Ga3B2As4Sb (space group Cm); PET-MAD-S 1.6 (machine-learned potential); min. optical phonon freq. at Γ (imag. as negative): 74.29 cm-1
monoclinic Mg4ZnSeTe4 (space group No. 8); HSE06; calculated bandgap: 2.94 eV